DFT results

θ-CuAl2 by DFT-r2SCAN => average self-force constant of Cu 136 N/m, average self-force constant of Al 89 N/m
SrCaZnSbP (space group Cmc21) by r2SCAN+rVV10 => average self-force constant of Sr 74 N/m, average self-force constant of Ca 59 N/m, average self-force constant of Zn 100 N/m, average self-force constant of Sb 100 N/m, average self-force constant of P 106 N/m
Ba(BrO3)2 (space group C2/c) by DFT-r2SCAN => average self-force constant of Ba 87 N/m, average self-force constant of Br 646 N/m, average self-force constant of O 219 N/m
HgCo(SCN)4 (space group I-4) by DFT-r2SCAN => average self-force constant of Hg 69 N/m, average self-force constant of Co 233 N/m, average self-force constant of C 769 N/m, average self-force constant of N 653 N/m, average self-force constant of S 219 N/m